formula	symmetry	theory	cell volume (24 atoms) [Å³]
Na<sub>3</sub>LaY<sub>2</sub>Te<sub>6</sub>	C2/m	r2SCAN+rVV10	771.4